Calculated properties

M'-terbium tantalate / HSE06 (remark: 4f moments left out) / net moment: 0.00 μB per atom
Sc4NiIr2Zn [R-3m] / r2SCAN / nearest neighbours (Sc–Ni): 2.73 Å / nearest neighbours (Sc–Ir): 2.75 Å / nearest neighbours (Sc–Zn): 2.81 Å
PbNiCr2O8 [P-3m1] / r2SCAN+U / mean spins with what they induce (Ni): 2 μB
C2/c Y2MoO6(010)/Pnma distrontium silicide (001) stack / r2SCAN+rVV10 with HSE06 band edges / valence offset (film less substrate): -2.88 eV / conduction offset (film less substrate): -0.34 eV
MoRh2Zn2 [Cmmm] / r2SCAN (remark: elastically unstable) / density: 9.86 g/cm³
Pt2ZrAl [Pnma] / r2SCAN / quadrupole coupling size (Al): 5.06 MHz / highest NQR line (Al): 1.47 MHz
LaY2B6 [R-3m], +3% (0001) biaxial strain / MS2 / density of states within about 0.2 eV of the Fermi level: 0.393 states/eV per atom
Mg2Ti7O2N7 [I4/mmm] / r2SCAN+rVV10 / volume: 9.4 Å³ per atom
Cr6IrRh [Pm-3], -1% (001) biaxial strain / r2SCAN / volume: 12.0 Å³ per atom
barium disilicide [Pnma], palladium replacing silicon (Pd(Si)) (site 3 of 3), 1 of 16 replaced / PBEsol / lattice constant a: 8.656 Å / lattice constant b: 6.535 Å / lattice constant c: 11.51 Å / mean distance from the doped site to its 3 nearest neighbours: 2.528 Å / change in volume per atom: -2.334 %
K2BaCr2O8 [R-3m] / r2SCAN / distance to the next valence band: 0.06 eV
Sc2WFe5B2 [P4/mbm] / r2SCAN / mean Bader charge (Sc): 1.51 e / mean Bader charge (W): -0.13 e / mean Bader charge (Fe): -0.20 e / mean Bader charge (B): -0.93 e
Ca8MgN4 [I4/m] / r2SCAN / elastic constant (C11): 67.4 GPa / elastic constant (C12): 45.4 GPa / elastic constant (C13): 26.9 GPa / elastic constant (C33): 115 GPa / elastic constant (C44): 25.3 GPa / elastic constant (C66): 37.9 GPa
Hf3TaSn2 [P-3m1] / PET-OMAD-S (machine-learned potential) (remark: without LO-TO splitting) / top optical phonon: 194 cm⁻¹
Fr2AsOF5 [I4mm] / r2SCAN / bulk over shear modulus: 3.05 / longitudinal sound speed: 2.18 km/s / transverse sound speed: 1.04 km/s / mean sound speed: 1.17 km/s / Debye temperature: 125 K / minimum lattice thermal conductivity: 0.30 W/(m K)
Cmc2_1 rubidium trisulfide (100)/Pnma BaCu2S2(100) interface / r2SCAN+rVV10 / work of separation: 0.83 J/m² / shortest distance across: 2.14 Å / interface dipole: -0.46 eV
Heusler Co2MnSb / r2SCAN+DMFT at 600 K with a fixed double counting, paramagnetic / paramagnet's gap by DMFT: 0.0 eV / largest instantaneous local moment along one axis by DMFT: 3.70 μB / paramagnet's largest lasting local moment along one axis by DMFT: 3.60 μB
MgB12C2 [Imma], conduction electrons / HSE06+SOC / highest power factor over relaxation time (300 K): 16 ×10¹⁰ W/(m K² s) / highest power factor over relaxation time (600 K): 36 ×10¹⁰ W/(m K² s) / highest power factor over relaxation time (900 K): 55 ×10¹⁰ W/(m K² s)
SrNi4Si [P21/m] / r2SCAN / energy of formation: -0.29 eV per atom
Na2GeS3 [Aea2] / G0W0 with spin-orbit coupling / computed band gap: 4.44 eV
La2HgC2 [C2/c] / r2SCAN / states at Fermi level with spin-orbit coupling: 0.32 per eV per atom
ThCu2As2 [P-3m1] / r2SCAN / density: 8.528 g/cm³ / mean distance to the nearest neighbour: 2.570 Å / lattice constant a: 4.152 Å / lattice constant c: 6.639 Å / mean distance from the As site to its 4 nearest neighbours: 2.478 Å
C4H8N3O3P [P2_1] / r2SCAN+rVV10 / energy of formation: -0.58 eV per atom
BaSr2Ga [P4/mmm] / MACE-MPA-0 (machine-learned potential) (remark: without LO-TO splitting) / top optical phonon: 111 cm⁻¹
YNi2Sn [Pmma] / r2SCAN / mean Bader basin volume (Y): 15.7 Å³ / mean Bader basin volume (Ni): 14.3 Å³ / mean Bader basin volume (Sn): 27.1 Å³
Y3BiO3 [C2/m], O on Bi's site / r2SCAN with HSE06 band edges / zero phonon line (hole capture at charge -1): 0.41 eV / relaxation energy (hole capture at charge -1): 0.33 eV / mean phonon energy (hole capture at charge -1): 39 meV / lower bound on the Huang Rhys factor (hole capture at charge -1): 8.3 / classical barrier to nonradiative capture (hole capture at charge -1): 0.00 eV
Na2SrP2S6·8H2O [C2/c] / r2SCAN+rVV10 / electron mass within layers: 1.1 m_e / electron density of states mass: 1.1 m_e / effective density of conduction states at 300 K: 3e+19 per cm³ / distance to the next conduction band: 0.25 eV / hole mass: 10 m_e / hole mass within layers: 8.6 m_e
Mg2Rh5GeP2 [P4/mbm] / r2SCAN / electrons per atom (filled shells, P 3p): 3.5 / band centre from the Fermi level (filled shells, P 3p): -6.15 eV
Li2Np3PuS6 [C2/m] / r2SCAN / volume: 22.2 Å³ per atom
WO(P2O7) [C2/m], O vacancy, site 8j at 0.11 0.26 0.11 / r2SCAN+rVV10 with HSE06 band edges (remark: further charges may be stable) / unpaired electrons (charge +2): 0.00 / unpaired electrons (charge +1): 1
PCl5 [P4/n] / r2SCAN+rVV10 / energy above hull: 8 meV/atom / cohesive energy: 2.50 eV/atom / density: 2.25 g/cm³ [measured: density = 2.12 g/cm³ (298 K)]
scandium–aluminum phosphide (110) interface / r2SCAN with HSE06 band edges (remark: this method failed a lab check: a barrier's change between two contacts on one III–V crystal; this method failed a lab check: a barrier's change between two nitrides or other such compounds on Si or Ge) / electron barrier: 0.279 eV / hole barrier: 1.98 eV